Compound & Space group & Functional & Effective mass of electrons [mₑ] \\
\hline
Fe$_{2}$O$_{8}$Sr$_{3}$Y & Cm & r²SCAN+U & 0.35 \\
SrHfS$_{3}$ (strontium hafnium sulfide) & R-3 & revTPSS & 0.87 \\
CaMn$_{2}$O$_{4}$ & P2$_{1}$/m & r²SCAN+U & 2.20 \\
As$_{2}$O$_{6}$Te & Cmce & DFT-PBEsol & 0.52 \\
Zn5Hg3S8 & P3m1 & WC & 0.10 \\
BiGaO3 & Cm & DFT (LDA) & 0.34 \\
PbRb$_{2}$Se$_{4}$SnSr & Cm & DFT (LDA) & 0.30 \\
GaBO$_{3}$ (gallium orthoborate) & Pnma & DFT-r2SCAN & 0.53 \\